At the r²SCAN+rVV10 level, amorphous Al2O3–HfO2–Ta2O5 (45.8 mol% Al2O3, 47.3 mol% HfO2, 6.9 mol% Ta2O5) (remark: a learned potential made the glass) shows a phonon heat capacity C_v(100 K) in the harmonic approximation of 0.143 J g⁻¹ K⁻¹, a phonon heat capacity C_v(150 K) in the harmonic approximation of 0.230 J g⁻¹ K⁻¹, a phonon heat capacity C_v(200 K) in the harmonic approximation of 0.304 J g⁻¹ K⁻¹, a phonon heat capacity C_v(250 K) in the harmonic approximation of 0.363 J g⁻¹ K⁻¹, a phonon heat capacity C_v(300 K) in the harmonic approximation of 0.409 J g⁻¹ K⁻¹ and a phonon heat capacity C_v(400 K) in the harmonic approximation of 0.470 J g⁻¹ K⁻¹. According to HISS, δ′-niobium nitride (under uniaxial strain of +1.5% in the [1-100] direction, other dimensions fixed) (remark: without LO-TO splitting) has a highest Γ-point phonon frequency of 710 1/cm. According to r²SCAN+U, SrCoO2 [I-42d] has a maximum altermagnetic splitting ΔE_max of 0.09 eV, an average altermagnetic spin splitting of 0.013 eV and an energy of the lowest non-altermagnetic order relative to the lowest altermagnetic order of 2.3 meV per magnetic atom. According to r²SCAN+rVV10 with HSE06 band edges, substitutional Al on the Si site (AlSi) in Ag2CdSiTeSe3 [Cm] (under the most favorable growth conditions for the defect) has a defect formation energy at mid-gap of 0.18 eV. At the r2SCAN level, Gd3CuO6 [P-1] shows a computed band gap E_g of 0.7 eV. According to PBEsol + spin-orbit coupling, Hf2Al [I4/mcm] has an ω_p (E ∥ a) of 3.0 eV and a c-axis plasma frequency of 4.4 eV. According to r2SCAN, ZrPdAgZn [F-43m] has a position of the reflectivity dip of 430 nm and a R_min at the reflectivity dip of 37 %. At the r2SCAN level, Ta5V [P4/mmm] (uniaxial strain ∥ [110]: -3%) shows a V/N of 17 Å³ per atom. At the PBEsol level, Ta2HfW3 [Cmmm] shows a longitudinal sound velocity v_l (polycrystalline) of 4.298 km/s, a polycrystalline transverse sound velocity of 2.010 km/s and a Debye temperature from elastic constants of 262.5 K. According to r2SCAN, the (100) surface of TiTa8 [I4/mmm] (4.9 Å film) has a work function Φ of 3.7 eV. At the r2SCAN level, TiCoPtZn [F-43m] shows a closest Co–Zn contact distance of 2.61 Å, a closest Ti–Co contact distance of 2.61 Å and a closest Ti–Pt contact distance of 2.61 Å. At the HSE06 level, strontium telluride [P63/mmc] (P = 3 GPa) shows a lowest zone-centre optic mode frequency (negative when imaginary) of 88.97 1/cm. At the r²SCAN+DMFT at 600 K with a fixed double counting level, Cr5B3 [I4/mcm] shows a smaller of the magnetic-ion shares of the valence and conduction band edge states in DMFT, taken as 0 when no gap exists or a wide band sets it of 0.00 %. At the r²SCAN+rVV10 level, Ba3In4Bi2 [C2/m] shows an interband ε_2 at 0.5 eV of 32, an interband ε_2 at 0.75 eV of 21, an interband ε_2 at 1 eV of 15, an interband ε_2 at 1.25 eV of 17, an interband ε_2 at 1.5 eV of 19 and an interband ε_2 at 2 eV of 21. According to r²SCAN+rVV10, amorphous SiO2–ZrO2–ZnO–TeO2 (22 mol% SiO2, 18 mol% ZrO2, 6 mol% ZnO, 54 mol% TeO2) (remark: a learned potential made the glass) has a mass per unit volume of 4.721 g/cm3, a Young's modulus E of 50.874 GPa, an average coordination number of the cations of 4.350, an average nearest-neighbor bond length of 1.926 Å and a formation energy per atom of -1.983 eV/atom. According to PBE0, calcium oxide has a ν_TO(Γ) of 279 1/cm. As measured, it has a zone-centre TO phonon of 295 cm⁻¹. According to r²SCAN+rVV10, Sn5TeS4 [C2/m] has a real part ε_1 of the complex permittivity for 633 nm light of 18 and an Im(ε) at 633 nm of 36. At the r²SCAN+rVV10 with HSE06 band edges level, Fm-3m Pt(111) on P63/mmc WS2(0001) (remark: this method failed a lab check: a barrier's change between two metals on one substrate) shows a barrier height Φ_Bn of 0.945 eV and a barrier height Φ_Bp of 0.559 eV. At the r2SCAN level, CaPtO3 [P6322] shows a heat of formation of -1.7 eV/atom. At the PBEsol level, AgGeNO [Pmc21] shows a static relative permittivity of 9. According to r2SCAN, Sc4Au3Ge [R-3m] has a stiffness coefficient c11 of 162 GPa, a stiffness coefficient c12 of 92.2 GPa, a stiffness coefficient c13 of 77.9 GPa and a stiffness coefficient c33 of 129 GPa. According to MACE-MPA-0 (machine-learned potential), Sr2Fe2OS2Cl2 [I4/mmm] has a K_0 of 54 GPa. According to Boltzmann equation in r²SCAN+U, SrW2O6 [Pbcn] (temperature: 300) has a r2SCAN+U average phonon linewidth-to-frequency ratio at 300 K of 1.6 % and a κ_C/(κ_P + κ_C) at T = 300 K (r2SCAN+U phonon BTE) of 7.66 %. According to r2SCAN, ZrAg2 [I4/mmm] has a real part ε_1 of the complex permittivity for 633 nm light of -2.2 and an Im(ε) at 633 nm of 24.